Simulation summary

[r2SCAN] La2Ni3RuGa4 (P-4m2): ħω_p (intraband, unscreened) = 3.62 eV, lowest unscreened intraband plasma energy over electric-field directions = 2.61 eV, lowest plasmon energy = 13.45 eV, LSPR quality factor −ε′/ε″ (λ = 633 nm) = 0.26, fraction of incident sunlight absorbed by an opaque specimen = 38 %, daylight transmittance of a 10 nm film = 26 %
[r²SCAN+U] CoSO4 (F-43m): ΔE to next VB (same spin) = 0.20 eV
[r2SCAN] Ba6ZnIn2 (P42/mnm): magnetic polarization J = 0.008 T, spin polarization ratio at the Fermi level = 25 %
[r2SCAN] YSc4N5 (P63/mmc): theoretical minimum direct energy gap = 1.29 eV